First-principles data

## La2Si2O7 (space group C2/m, no. 12), native O interstitial (O_i), in the growth that favours it most
r2SCAN with HSE06 band edges results
formation energy in the +2 charge state with the Fermi level at the valence band maximum: 1.21 eV
formation energy in the +1 charge state with the Fermi level at the valence band maximum: 1.25 eV
formation energy in the 0 charge state with the Fermi level at the valence band maximum: 2.14 eV
formation energy in the -1 charge state with the Fermi level at the valence band maximum: 4.93 eV
formation energy in the -2 charge state with the Fermi level at the valence band maximum: 7.89 eV

## Sr3Ga3SbSi2O14 (space group P321, no. 150), Sb vacancy (VSb), in the growth that favours it most
r2SCAN with HSE06 band edges results
formation energy in the +1 charge state with the Fermi level at the valence band maximum: 5.78 eV
formation energy in the 0 charge state with the Fermi level at the valence band maximum: 7.47 eV
formation energy in the -1 charge state with the Fermi level at the valence band maximum: 9.47 eV
formation energy in the -2 charge state with the Fermi level at the valence band maximum: 12.21 eV
formation energy in the -4 charge state with the Fermi level at the valence band maximum: 18.31 eV
formation energy in the -5 charge state with the Fermi level at the valence band maximum: 22.28 eV